Calculated properties

AlMo (space group I41/amd) by EAM (force field) -> energy relative to the C2/m structure 57.99 meV/atom
wolframite-type gallium niobate by hybrid DFT (HSE06) (remark: doubtful: it includes the strain energy of another functional's geometry) -> energy relative to the C2/m structure 23.58 meV/atom
CsBeAs (space group P6_3/mmc, No. 194) by DFT (LDA) (remark: doubtful: it includes the strain energy of another functional's geometry) -> energy relative to the C2/m structure 86.52 meV/atom